compound & space group & functional & remark & result \\
\hline
WCo$_{2}$Cu & I4/mmm & DFT (r2SCAN) & - & ρ 13.01 g/cm3; ⟨d$_{NN}$⟩ 2.512 Å; lattice constant a 3.709 Å; cell length c 6.778 Å; mean Co-site bond distance (CN = 12) 2.549 Å \\
W$_{3}$MoSe$_{6}$S$_{2}$ & P3m1 & r²SCAN with spin–orbit coupling & The undoped crystal's own electrons and holes change the coefficient by 10 μV/K or more up to 10¹⁸ per cm³ at 600 K and up to 10¹⁹ at 900 K, and the second set's often at heavier doping and lower temperature too. Those values, of which some even have their sign reversed, hang on the gap, and on giving electrons and holes the same relaxation time. r2SCAN usually makes a gap too narrow. HSE06 gives these bands a gap of 0.78 eV & n$_{i}$ at 300 K 4.6e+14 cm⁻³; n$_{i}$ at 600 K 2.8e+17 cm⁻³; n$_{i}$ at 900 K 3e+18 cm⁻³ \\
Y$_{2}$O$_{3}$(110) with a TiN(001) overlayer & - & r²SCAN+rVV10 & this method failed a lab check: a work of adhesion's change between two substrates & work of separation W$_{sep}$ 1.17 J/m^2; work of adhesion W$_{ad}$ (at most 2γ_metal) 1.17 J/m^2; θ$_{c}$ 110 degrees \\
Rb$_{2}$GaWF$_{6}$ & Fm-3m & hybrid DFT (HSE06) & - & maximum absolute local magnetic moment on W (atomic-sphere integration) 1.49 μ_B \\